crystal	space group	method	result
Ru5Ta4Mg	No. 123	r²SCAN	unscreened plasma energy of free electrons 3.79 eV; least unscreened plasma energy over polarisations 1.22 eV; lowest plasmon 16.65 eV; sunlight absorbed by an opaque piece 45 %; daylight through a 10 nm film 17 %; width of hyperbolic range 0.22 eV
AuPtMg2Sr	No. 107	r²SCAN	unscreened plasma energy of free electrons 5.45 eV; least unscreened plasma energy over polarisations 4.97 eV; lowest plasmon 7.71 eV; plasmonic quality −ε1/ε2 at 633 nm 0.61; sunlight absorbed by an opaque piece 33 %; daylight through a 10 nm film 39 %
Mg4Pd15Sb	P4/mmm	r²SCAN	unscreened plasma energy of free electrons 3.95 eV; least unscreened plasma energy over polarisations 3.67 eV; plasmonic quality −ε1/ε2 at 633 nm 0.29; sunlight absorbed by an opaque piece 34 %; daylight through a 10 nm film 22 %; width of hyperbolic range 0.00 eV
RuZr3	No. 63	r²SCAN	unscreened plasma energy of free electrons 3.46 eV; least unscreened plasma energy over polarisations 2.70 eV; lowest plasmon 13.43 eV; sunlight absorbed by an opaque piece 39 %; daylight through a 10 nm film 20 %; width of hyperbolic range 0.00 eV
AlPdY4	No. 216	r²SCAN	unscreened plasma energy of free electrons 1.58 eV; lowest plasmon 12.46 eV; plasmonic quality −ε1/ε2 at 633 nm 0.15; sunlight absorbed by an opaque piece 43 %; daylight through a 10 nm film 26 %; mean interband ε2 from 800 to 2500 nm 34
Sn2Pt3Sb	No. 63	r²SCAN	unscreened plasma energy of free electrons 5.68 eV; least unscreened plasma energy over polarisations 5.23 eV; lowest plasmon 15.67 eV; plasmonic quality −ε1/ε2 at 633 nm 0.49; sunlight absorbed by an opaque piece 33 %; daylight through a 10 nm film 28 %
SnRh2Y6	No. 71	r²SCAN	unscreened plasma energy of free electrons 1.72 eV; least unscreened plasma energy over polarisations 1.51 eV; lowest plasmon 12.78 eV; sunlight absorbed by an opaque piece 46 %; daylight through a 10 nm film 25 %; width of hyperbolic range 0.00 eV
InRh2Nd2	No. 127	r²SCAN	unscreened plasma energy of free electrons 3.18 eV; least unscreened plasma energy over polarisations 2.63 eV; lowest plasmon 12.64 eV; plasmonic quality −ε1/ε2 at 633 nm 0.24; sunlight absorbed by an opaque piece 38 %; daylight through a 10 nm film 22 %
Zn2Pd2LaBa	No. 164	r²SCAN	unscreened plasma energy of free electrons 4.08 eV; least unscreened plasma energy over polarisations 2.49 eV; lowest plasmon 9.67 eV; plasmonic quality −ε1/ε2 at 633 nm 0.73; sunlight absorbed by an opaque piece 39 %; daylight through a 10 nm film 44 %
Co3Ge	Fm-3m	r²SCAN	unscreened plasma energy of free electrons 6.43 eV; lowest plasmon 18.10 eV; sunlight absorbed by an opaque piece 40 %; daylight through a 10 nm film 21 %; mean interband ε2 from 800 to 2500 nm 9.1
Ga4ZnAg3Ba2	No. 115	r²SCAN	unscreened plasma energy of free electrons 4.38 eV; least unscreened plasma energy over polarisations 3.06 eV; lowest plasmon 10.80 eV; plasmonic quality −ε1/ε2 at 633 nm 0.63; sunlight absorbed by an opaque piece 34 %; daylight through a 10 nm film 31 %
Cu2BaSbAs	No. 129	r²SCAN	unscreened plasma energy of free electrons 4.37 eV; least unscreened plasma energy over polarisations 2.44 eV; lowest plasmon 12.45 eV; sunlight absorbed by an opaque piece 49 %; daylight through a 10 nm film 47 %; width of hyperbolic range 0.03 eV
InSnSe	I4/mmm	r2SCAN+rVV10	unscreened plasma energy of free electrons 5.57 eV; least unscreened plasma energy over polarisations 4.12 eV; lowest plasmon 14.42 eV; plasmonic quality −ε1/ε2 at 633 nm 0.10; sunlight absorbed by an opaque piece 38 %; daylight through a 10 nm film 22 %
Pt6Ca2SiB	No. 166	r²SCAN	unscreened plasma energy of free electrons 3.62 eV; least unscreened plasma energy over polarisations 3.49 eV; plasmonic quality −ε1/ε2 at 633 nm 0.00; sunlight absorbed by an opaque piece 44 %; daylight through a 10 nm film 23 %; width of hyperbolic range 0.00 eV
Al12Pt7Ba2	No. 174	r²SCAN	unscreened plasma energy of free electrons 3.42 eV; least unscreened plasma energy over polarisations 1.99 eV; lowest plasmon 16.55 eV; plasmonic quality −ε1/ε2 at 633 nm 0.14; sunlight absorbed by an opaque piece 41 %; daylight through a 10 nm film 29 %
Hf2MgC	No. 194	r²SCAN	unscreened plasma energy of free electrons 4.09 eV; least unscreened plasma energy over polarisations 2.27 eV; lowest plasmon 15.22 eV; plasmonic quality −ε1/ε2 at 633 nm 0.12; sunlight absorbed by an opaque piece 47 %; daylight through a 10 nm film 37 %
Ni2Mn3Y	No. 65	r²SCAN	unscreened plasma energy of free electrons 2.69 eV; lowest plasmon 13.71 eV; plasmonic quality −ε1/ε2 at 633 nm 0.11; sunlight absorbed by an opaque piece 41 %; daylight through a 10 nm film 24 %; mean interband ε2 from 800 to 2500 nm 41
Mg5LaGe2	No. 71	r²SCAN	unscreened plasma energy of free electrons 3.34 eV; least unscreened plasma energy over polarisations 2.11 eV; lowest plasmon 12.47 eV; plasmonic quality −ε1/ε2 at 633 nm 0.13; sunlight absorbed by an opaque piece 40 %; daylight through a 10 nm film 25 %
Rh2PdZn4	I4/mmm	r²SCAN	unscreened plasma energy of free electrons 4.26 eV; least unscreened plasma energy over polarisations 3.65 eV; lowest plasmon 12.87 eV; plasmonic quality −ε1/ε2 at 633 nm 0.09; sunlight absorbed by an opaque piece 42 %; daylight through a 10 nm film 24 %
SnSbTeSe2	P21/m	r2SCAN+rVV10	unscreened plasma energy of free electrons 2.27 eV; least unscreened plasma energy over polarisations 1.52 eV; lowest plasmon 16.20 eV; sunlight absorbed by an opaque piece 57 %; daylight through a 10 nm film 26 %; width of hyperbolic range 0.05 eV
C6H8FeN10O2S2	No. 15	r2SCAN+rVV10	unscreened plasma energy of free electrons 0.45 eV; least unscreened plasma energy over polarisations 0.03 eV; lowest plasmon 0.64 eV; width of clear window above plasmon 0.12 eV; sunlight absorbed by an opaque piece 89 %; daylight through a 10 nm film 88 %
NiRuZnGa	Pmmm	r²SCAN	unscreened plasma energy of free electrons 5.00 eV; least unscreened plasma energy over polarisations 4.08 eV; lowest plasmon 19.34 eV; sunlight absorbed by an opaque piece 43 %; daylight through a 10 nm film 23 %; width of hyperbolic range 0.00 eV
InZrTe	P4/nmm	r²SCAN	unscreened plasma energy of free electrons 4.18 eV; least unscreened plasma energy over polarisations 2.70 eV; lowest plasmon 15.84 eV; sunlight absorbed by an opaque piece 53 %; daylight through a 10 nm film 35 %; width of hyperbolic range 0.00 eV
Ce2Sb	No. 139	r2SCAN+rVV10	unscreened plasma energy of free electrons 2.45 eV; least unscreened plasma energy over polarisations 1.17 eV; lowest plasmon 13.09 eV; sunlight absorbed by an opaque piece 51 %; daylight through a 10 nm film 35 %; width of hyperbolic range 0.00 eV